Task: estimate the PBEsol+DMFT result for WMn2AlB4 (Pmmm) (on the lattice of CrMn2AlB4).
Answer: electronic heat capacity coefficient γ 42.720 mJ/(mol K²)

Q: What does PBEsol+DMFT give for Zr2NbB6 (P6/mmm)?
A: The electronic heat capacity coefficient γ is 4.545 mJ/(mol K²).

Task: estimate the PBEsol+DMFT result for NbNi2 (Immm) (+3.6% shear strain between [001] and [100]).
Answer: electronic heat capacity coefficient γ 6.654 mJ/(mol K²)

Task: estimate the PBEsol+DMFT result for Au4Pd3 (I4/mmm).
Answer: electronic heat capacity coefficient γ 5.194 mJ/(mol K²)

Task: estimate the PBEsol+DMFT result for δ′-dititanium nitride (Ti2N).
Answer: electronic heat capacity coefficient γ 3.768 mJ/(mol K²)

Task: estimate the PBEsol+DMFT result for Sc2TiInO (P4/mmm) (on the lattice of Sc2TiAlO).
Answer: electronic heat capacity coefficient γ 15.095 mJ/(mol K²)

Q: What does PBEsol+DMFT give for NiAgCu6 (Pmm2) (+1% biaxial strain in the (010) plane)?
A: The electronic heat capacity coefficient γ is 10.280 mJ/(mol K²).

Q: What does PBEsol+DMFT give for cobalt monogermanide (CoGe) (Pnma) (keeping the CoSi lattice)?
A: The electronic heat capacity coefficient γ is 4.832 mJ/(mol K²).

Q: What does PBEsol+DMFT give for ZrCoNi2Al4 (P4/mmm) (keeping the TiCoNi2Al4 lattice)?
A: The electronic heat capacity coefficient γ is 11.472 mJ/(mol K²).

Task: estimate the PBEsol+DMFT result for the Pd8InGa2(001) surface (Immm) (12.1 Å thick film).
Answer: electronic heat capacity coefficient γ 4.86 mJ/(mol K²)

Q: What does PBEsol+DMFT give for Zr2NbCo2 (Immm)?
A: The electronic heat capacity coefficient γ is 10.810 mJ/(mol K²).

Q: What does PBEsol+DMFT give for Hf4Fe4Cu2Rh2AlIn3 (Fmm2) (-1% biaxial strain in the (001) plane)?
A: The electronic heat capacity coefficient γ is 46.90 mJ/(mol K²).